{"compound": "Ba3InO", "space_group": "Pm-3m", "method": "r²SCAN", "conventional cell volume [Å³]": 166.8, "number of atoms in the cell": 5}
{"compound": "Ba2AgAu3As4", "space_group": "P-4m2", "method": "r²SCAN", "conventional cell volume [Å³]": 232.7, "number of formula units Z": 1}
{"compound": "CsScP2Se6", "space_group": "P212121, no. 19", "method": "r²SCAN+rVV10", "conventional cell volume (Z = 4) [Å³]": 1092}
{"compound": "elpasolite Rb2KGaF6", "space_group": "Fm-3m, no. 225", "method": "r²SCAN", "conventional cell volume [Å³]": 679.2, "number of atoms in the cell": 40}
{"compound": "Sc4In3YN8", "space_group": "Pm, no. 6", "method": "r²SCAN", "conventional cell volume (16 atoms) [Å³]": 197.3, "volume per atom [Å³]": 12.33}
{"compound": "Ba7Sc3N2", "space_group": "I4/mmm, no. 139", "method": "r²SCAN", "conventional cell volume [Å³]": 975.4, "number of atoms in the cell": 24}
{"compound": "InPd4Bi3", "space_group": "Imm2, no. 44", "method": "PET-MAD-S 1.6 (machine-learned potential)", "conventional cell volume (16 atoms) [Å³]": 352.4, "volume per atom [Å³]": 22.03}
{"compound": "La2Sc2Ge2N", "space_group": "I4/mmm", "method": "rSCAN", "conventional cell volume [Å³]": 309.7, "number of formula units Z": 2}
{"compound": "VMo6", "space_group": "C2/m, no. 12", "method": "MACE-MPA-0 (machine-learned potential)", "conventional cell volume (14 atoms) [Å³]": 215.3}
{"compound": "C5H9GdN2O8", "space_group": "C2221", "method": "r²SCAN+rVV10", "conventional cell volume [Å³]": 1047, "number of formula units Z": 4}
{"compound": "Sr2Mg2HfScPd4", "space_group": "C222", "method": "GGA-PBEsol", "conventional cell volume [Å³]": 445.5, "number of formula units Z": 2}
{"compound": "tetragonal SrTiO3", "space_group": "I4/mcm, no. 140", "method": "GGA-PBE", "conventional cell volume [Å³]": 243.9, "number of formula units Z": 4}
{"compound": "PbTeSe3", "space_group": "Pnma", "method": "r²SCANh", "conventional cell volume [Å³]": 576.6, "number of atoms in the cell": 20, "volume per atom [Å³]": 28.83}
{"compound": "SbNiF6", "space_group": "R-3, no. 148", "method": "TM", "conventional cell volume (hexagonal axes, 24 atoms) [Å³]": 309.5}
{"compound": "CuO", "space_group": "P42/mmc", "method": "GGA-PBE", "conventional cell volume (4 atoms) [Å³]": 44.79, "volume per atom [Å³]": 11.20}
{"compound": "GeH3Cl", "space_group": "Cmc21", "method": "PET-OMat-S+D3(BJ) (machine-learned potential)", "conventional cell volume (20 atoms) [Å³]": 316.0}